Simulation summary

1. tetragonal Al4 Au1 Si3 Sr2 in P4̄m2: DFT (r2SCAN) abs. cross section per particle volume (small sphere in water, 400–700 nm) 14 μm²/μm³, abs. cross section per particle volume (small sphere in water, 700–1350 nm) 4.3 μm²/μm³